Computed values

Within r²SCAN+U, FeScO3 (Pnma) is found to have a CBM effective mass of 3.40 m_e.

amorphous Ga0.15Ge0.46Te0.39 was studied in r²SCAN with HSE06's shift (remark: a learned potential made the glass), where its n(1550 nm) equals 4.237.

Y3AuSe2 (Immm) was studied in r²SCAN+rVV10, where its CIE 1976 lightness equals 69, its CIELAB a* equals -6, its CIELAB b* equals 13 and its chroma in the CIE L*a*b* colour space equals 14.

Within DFT-r2SCAN, ZrPd6Bi (No. 123) is found to have a closest Pd–Pd contact distance of 2.80 Å, a dNN(Zr–Pd) of 2.80 Å and a dNN(Pd–Bi) of 2.86 Å.

Within r²SCAN+rVV10, KH (110) grown on Ca2V2O7 (001) is found to have a separation work of 0.738 J m⁻², a closest atomic contact across the interface of 2.26 Å and an interface dipole potential of -0.868 eV.

dichloroquinacridone (No. 2) was studied in r²SCAN+rVV10, where its CBM effective mass equals 2.90 m_e.

NiPd12Pt3 (No. 123) was studied in DFT-r2SCAN, where its average partial charge on nickel by Bader partitioning equals 0.38 e, its average partial charge on palladium by Bader partitioning equals 0.03 e and its average partial charge on platinum by Bader partitioning equals -0.23 e.

Fe10OF19 (No. 38) was studied in r²SCAN+U, where its saturation magnetic polarisation Js equals 0.032 T.

A (111)-oriented surface of MgHgSi (No. 216) was studied in DFT-r2SCAN, where its specific surface energy equals 0.48 J m⁻².

Within r²SCAN+U, NiCoGeO4 (No. 74) (temp. 600 K) is found to have a 50% thermal conductivity accumulation frequency of 84 1/cm and a 90% thermal conductivity accumulation frequency of 186 1/cm.

Within DFT-PBEsol, Ta3Mo4 (No. 166) is found to have a cell volume per atom of 16.2 Å³ per atom.

Y3Te2S (No. 164) was studied in r²SCAN+rVV10, where its principal component of the electric field gradient at the tellurium site equals 5.61 ×10²¹ V/m², its asymmetry parameter of the electric field gradient at Te equals 0.00, its principal component of the electric field gradient at the sulfur site equals -1.28 ×10²¹ V/m², its asymmetry parameter of the electric field gradient at S equals 0.00, its unsigned quadrupole coupling constant (QCC) of S equals 2.15 MHz and its highest nuclear quadrupole resonance frequency of sulfur equals 1.08 MHz.